At the PBEsol+DMFT level, nickel trialuminide (NiAl3) (C2/m, monoclinic) shows a linear specific heat coefficient γ of 4.596 mJ/(mol K²). At the r²SCAN level, cuprous hexafluoroantimonate (CuSbF6) (P-31c, trigonal) shows a distance to the convex hull of 62 meV atom⁻¹, an E_coh of 3.64 eV per atom, an electronic density of states at the Fermi level N(EF) of 0.12 per eV per atom, a band-structure Sommerfeld coefficient γ_band of 2.32 mJ/(mol K²), a mass per unit volume of 4.42 g/cm3 and a formation energy with SOC of -2.171 eV per atom. At the r²SCAN level, Ti5Si3O (P63/mcm) shows a distance to the convex hull of 0.0 meV atom⁻¹, an E_coh of 5.79 eV per atom, an electronic density of states at the Fermi level N(EF) of 0.53 per eV per atom, a band-structure Sommerfeld coefficient γ_band of 11.16 mJ/(mol K²) and a mass per unit volume of 4.64 g/cm3. According to r²SCAN, InAg6Ba2 (P-3m1, trigonal) has a distance to the convex hull of 57 meV atom⁻¹, an E_coh of 2.84 eV per atom, an electronic density of states at the Fermi level N(EF) of 0.42 per eV per atom, a band-structure Sommerfeld coefficient γ_band of 9.00 mJ/(mol K²) and a mass per unit volume of 7.66 g/cm3. According to PBEsol+DMFT, IrNb (Cmmm, orthorhombic) has a linear specific heat coefficient γ of 3.910 mJ/(mol K²). At the r²SCAN level, MoIr2Zn (P4/mmm) shows a distance to the convex hull of 6 meV atom⁻¹, an E_coh of 5.67 eV per atom, an electronic density of states at the Fermi level N(EF) of 0.48 per eV per atom, a band-structure Sommerfeld coefficient γ_band of 4.56 mJ/(mol K²), a mass per unit volume of 15.94 g/cm3 and a formation energy with SOC of -0.318 eV per atom. According to r2SCAN+DMFT at 600 K with a fixed double counting, Ti4MnIn2Ga (Pmmm) (double counting: fixed, bands: r2scan, kelvin: 600) has a relative DMFT spectral weight of the magnetic ions at the poorer gap edge (taken as 0 for no gap or a gap set by a wide band) of 0.00 % and an electronic heat capacity coefficient by DMFT of 36.0 mJ/(mol K²). At the PBEsol+DMFT level, Mo4W5Ta (P4/mmm, tetragonal) ((001) in-plane biaxial strain of +1.5%) shows a linear specific heat coefficient γ of 11.52 mJ/(mol K²). According to r²SCAN, Sr2Pt3GaAl4 (P-4m2) has a distance to the convex hull of 59 meV atom⁻¹, an E_coh of 4.69 eV per atom, an electronic density of states at the Fermi level N(EF) of 0.48 per eV per atom, a band-structure Sommerfeld coefficient γ_band of 11.3 mJ/(mol K²), a mass per unit volume of 7.80 g/cm3 and a formation energy with SOC of -0.888 eV per atom. At the r²SCAN level, ScPSe (P4/nmm, tetragonal) shows a distance to the convex hull of 83 meV atom⁻¹, an E_coh of 4.70 eV per atom, an electronic density of states at the Fermi level N(EF) of 0.29 per eV per atom, a band-structure Sommerfeld coefficient γ_band of 2.07 mJ/(mol K²) and a mass per unit volume of 4.70 g/cm3. At the r²SCAN level, Mg4Y3 (I4/mmm, tetragonal) shows a distance to the convex hull of 59 meV atom⁻¹, an E_coh of 2.79 eV per atom, an electronic density of states at the Fermi level N(EF) of 0.78 per eV per atom, a band-structure Sommerfeld coefficient γ_band of 12.81 mJ/(mol K²) and a mass per unit volume of 3.17 g/cm3. According to r²SCAN, Au6PtBa12 (R-3, rhombohedral) has a distance to the convex hull of 21 meV atom⁻¹, an E_coh of 3.29 eV per atom, an electronic density of states at the Fermi level N(EF) of 0.78 per eV per atom, a band-structure Sommerfeld coefficient γ_band of 35.1 mJ/(mol K²), a mass per unit volume of 6.08 g/cm3 and a formation energy with SOC of -0.612 eV per atom. At the r2SCAN+U level, VSrSi2O6 (C2/c, monoclinic) shows an isochoric molar heat capacity at 50 K of 20 J/(mol K), an isochoric molar heat capacity at 100 K of 63 J/(mol K), an isochoric molar heat capacity at 200 K of 130 J/(mol K), an isochoric molar heat capacity at 298 K of 169 J/(mol K), an isochoric molar heat capacity at 600 K of 220 J/(mol K) and an isochoric molar heat capacity at 1000 K of 237 J/(mol K). According to r2SCAN+rVV10, La4MnCl5 (C2/m) has a distance to the convex hull of 87 meV atom⁻¹, an E_coh of 4.55 eV per atom, an electronic density of states at the Fermi level N(EF) of 0.16 per eV per atom, a band-structure Sommerfeld coefficient γ_band of 3.7 mJ/(mol K²) and a mass per unit volume of 5.01 g/cm3. At the r²SCAN level, Nb3AuSn (P21/m) shows a distance to the convex hull of 95 meV atom⁻¹, an E_coh of 5.31 eV per atom, an electronic density of states at the Fermi level N(EF) of 0.54 per eV per atom, a band-structure Sommerfeld coefficient γ_band of 6.30 mJ/(mol K²), a mass per unit volume of 10.67 g/cm3 and a formation energy with SOC of -0.133 eV per atom. According to r²SCAN, SnCoNb (F-43m, cubic) has an isochoric molar heat capacity at 50 K of 14.1 J/(mol K), an isochoric molar heat capacity at 100 K of 40.8 J/(mol K), an isochoric molar heat capacity at 200 K of 63.0 J/(mol K), an isochoric molar heat capacity at 298 K of 69.0 J/(mol K), an isochoric molar heat capacity at 600 K of 73.2 J/(mol K) and an isochoric molar heat capacity at 1000 K of 74.4 J/(mol K). At the PBEsol+DMFT level, GaNi7As2 (I4/mmm, tetragonal) ((001) in-plane biaxial strain of -1%) shows a linear specific heat coefficient γ of 11.14 mJ/(mol K²). According to r²SCAN, AuSr2Si2 (C2/m, monoclinic) has a distance to the convex hull of 49 meV atom⁻¹, an E_coh of 3.91 eV per atom, an electronic density of states at the Fermi level N(EF) of 0.42 per eV per atom, a band-structure Sommerfeld coefficient γ_band of 5.00 mJ/(mol K²), a mass per unit volume of 5.53 g/cm3 and a formation energy with SOC of -0.653 eV per atom. At the r2SCAN+U level, NiGeO3 (R-3, rhombohedral) shows a vibrational contribution to the entropy at 50 K of 2.0 J/(mol K), a vibrational contribution to the entropy at 100 K of 13.0 J/(mol K), a vibrational contribution to the entropy at 200 K of 45.5 J/(mol K), a vibrational contribution to the entropy at 298 K of 77.0 J/(mol K), a vibrational contribution to the entropy at 600 K of 149.5 J/(mol K) and a vibrational contribution to the entropy at 1000 K of 209.5 J/(mol K). At the r²SCAN level, SmZn3 (Pnma) shows a distance to the convex hull of 0.0 meV atom⁻¹, an electronic density of states at the Fermi level N(EF) of 0.48 per eV per atom, a band-structure Sommerfeld coefficient γ_band of 4.52 mJ/(mol K²) and a mass per unit volume of 7.69 g/cm3. According to r²SCAN, Fe5As4 (I4/m, tetragonal) has a distance to the convex hull of 6 meV atom⁻¹, an E_coh of 3.96 eV per atom, an electronic density of states at the Fermi level N(EF) of 0.38 per eV per atom, a band-structure Sommerfeld coefficient γ_band of 8.01 mJ/(mol K²) and a mass per unit volume of 7.29 g/cm3. According to PBEsol+DMFT, V2Nb2B3 (C2/m, monoclinic) has a linear specific heat coefficient γ of 9.296 mJ/(mol K²). At the r²SCAN level, Au2Pd3Ac (P6/mmm, hexagonal) shows a distance to the convex hull of 0.0 meV atom⁻¹, an E_coh of 4.47 eV per atom, an electronic density of states at the Fermi level N(EF) of 0.36 per eV per atom, a band-structure Sommerfeld coefficient γ_band of 5.04 mJ/(mol K²), a mass per unit volume of 12.96 g/cm3 and a formation energy with SOC of -0.696 eV per atom. At the PBEsol+DMFT level, HfZrMn4 (F-43m) (+1% uniaxial strain along [110]) shows a linear specific heat coefficient γ of 53.280 mJ/(mol K²). According to r²SCAN, Rb5SiO4(OH) (C2/m) has a vibrational contribution to the entropy at 50 K of 56 J/(mol K), a vibrational contribution to the entropy at 100 K of 146 J/(mol K), a vibrational contribution to the entropy at 200 K of 277 J/(mol K), a vibrational contribution to the entropy at 298 K of 368 J/(mol K), a vibrational contribution to the entropy at 600 K of 551 J/(mol K) and a vibrational contribution to the entropy at 1000 K of 695 J/(mol K). According to r2SCAN, harmonic, Ta2TiC2 (C2/c, monoclinic) has a ratio of upper to lower edge energy of the lowest-energy phonon gap with the r2SCAN meta-GGA (taken as 1 if gapless) of 1.09, a zero-point energy (ZPE) calculated with r2SCAN of 67.7 meV atom⁻¹ and a S_vib(298 K, r2SCAN) of 103.5 J/(mol K). According to r²SCAN, Ag2La (Imma, orthorhombic) has a distance to the convex hull of 0.0 meV atom⁻¹, an E_coh of 3.52 eV per atom, an electronic density of states at the Fermi level N(EF) of 0.80 per eV per atom, a band-structure Sommerfeld coefficient γ_band of 5.64 mJ/(mol K²) and a mass per unit volume of 8.04 g/cm3. At the PBEsol+DMFT level, PtCoY2B (P4/mmm, tetragonal) shows a linear specific heat coefficient γ of 11.635 mJ/(mol K²). At the r²SCAN level, Ni7Fe2Y3 (R-3m, rhombohedral) shows a distance to the convex hull of 6 meV atom⁻¹, an E_coh of 4.82 eV per atom, an electronic density of states at the Fermi level N(EF) of 0.63 per eV per atom, a band-structure Sommerfeld coefficient γ_band of 17.9 mJ/(mol K²) and a mass per unit volume of 7.51 g/cm3. According to r²SCAN, Hf2(CN2)N2 (P-3m1) has a volume V at T = 300 K of 12.41 Å^3/atom, a mass density at 300 K of 8.12 g/cm3, a static bulk modulus of 179 GPa, a bulk modulus of elasticity at 0 K of 175 GPa, a bulk modulus of elasticity at 300 K of 172 GPa and a Cp at 300 K of 121.1 J/(mol K). At the r²SCAN level, Zr5FeBi2 (Pbam) shows a distance to the convex hull of 90 meV atom⁻¹, an E_coh of 4.98 eV per atom, an electronic density of states at the Fermi level N(EF) of 0.59 per eV per atom, a band-structure Sommerfeld coefficient γ_band of 11.12 mJ/(mol K²), a mass per unit volume of 8.54 g/cm3 and a formation energy with SOC of -0.247 eV per atom. At the GGA-PBEsol level, full-Heusler Pd2LiGe shows a minimum optical phonon frequency ω_min at the Γ point (imaginary modes negative) of 130.1 cm-1, an average linear thermal expansion coefficient at 300 K of 15.18 10⁻⁶/K, an average Grüneisen parameter at 300 K of 2.279, a Cp at 300 K of 94.80 J/(mol K) and an absolute entropy at 298.15 K of 132.84 J/(mol K).